Simulation summary

[r2SCAN+SOC] Ca3MnBr8 (space group R-3m): magnetic anisotropy constant = 0.011 MJ/m³, magnetic anisotropy energy = 0.025 meV per magnetic atom
[r2SCAN+SOC] Ti₄VN (space group Cmc2₁): magnetic anisotropy constant = 0.032 MJ/m³, magnetic anisotropy energy = 0.017 meV per magnetic atom, spin magnetisation = 0.14 T
[r2SCAN+SOC] ZrMnGe (space group P6̄2m): magnetic anisotropy constant = -0.45 MJ/m³, magnetic anisotropy energy = -0.14 meV per magnetic atom, spin magnetisation = 0.65 T
[r2SCAN+SOC] MnSn2(BO3)2 (space group C2/m): magnetic anisotropy constant = 0.071 MJ/m³, magnetic anisotropy energy = 0.064 meV per magnetic atom
[r2SCAN+SOC] ordered Zr₀.₂₅Ti₀.₇₅Fe (space group P4/mmm): magnetic anisotropy constant = 0.13 MJ/m³, magnetic anisotropy energy = 0.018 meV per magnetic atom, magnetic anisotropy field = 1.3 T, magnetic hardness parameter = 1.63, bound on the energy product = 12 kJ/m³, spin magnetisation = 0.25 T
[r2SCAN+SOC] MnPt2Zn2 (space group Cmmm): magnetic anisotropy constant = 0.99 MJ/m³, magnetic anisotropy energy = 0.44 meV per magnetic atom
[r2SCAN+SOC] Rh₂IrPt₆ (space group P1̄): magnetic anisotropy constant = 0.45 MJ/m³, magnetic anisotropy energy = 0.13 meV per magnetic atom, spin magnetisation = 0.38 T
[r2SCAN+SOC] Hf₂MnCoIr₂Al₂ (space group P4̄m2): magnetic anisotropy constant = -5.44 MJ/m³, magnetic anisotropy energy = -2.1 meV per magnetic atom, spin magnetisation = 0.19 T
[r2SCAN+SOC] Fe₄NiRh (space group C2/m): magnetic anisotropy constant = 0.35 MJ/m³, magnetic anisotropy energy = 0.032 meV per magnetic atom, magnetic anisotropy field = 0.41 T, magnetic hardness parameter = 0.31, bound on the energy product = 570 kJ/m³, spin magnetisation = 2.15 T
[r2SCAN+SOC] Hf₃Zr₃FeAl₂ (space group P6̄2m): magnetic anisotropy constant = -0.45 MJ/m³, magnetic anisotropy energy = -0.50 meV per magnetic atom
[r2SCAN+SOC] LaFeIrGe₂ (space group I4̄m2): magnetic anisotropy constant = 4.05 MJ/m³, magnetic anisotropy energy = 2.4 meV per magnetic atom
[r2SCAN+SOC] MnCo₅Ge₃ (space group P6₃/mcm): magnetic anisotropy constant = 0.88 MJ/m³, magnetic anisotropy energy = 0.098 meV per magnetic atom, magnetic anisotropy field = 3.9 T, magnetic hardness parameter = 1.85, bound on the energy product = 64 kJ/m³, spin magnetisation = 0.57 T
[r2SCAN+SOC] Ca₂VO₃ (space group P3̄m1): magnetic anisotropy constant = 0.083 MJ/m³, magnetic anisotropy energy = 0.038 meV per magnetic atom
[r2SCAN+SOC] Cu₂MnGaS₄ (space group I4̄2m): magnetic anisotropy constant = -0.087 MJ/m³, magnetic anisotropy energy = -0.081 meV per magnetic atom, spin magnetisation = 0.31 T
[r2SCAN+SOC] Co₃CuAl₄ (space group P4/mmm): magnetic anisotropy constant = 0.038 MJ/m³, magnetic anisotropy energy = 0.0074 meV per magnetic atom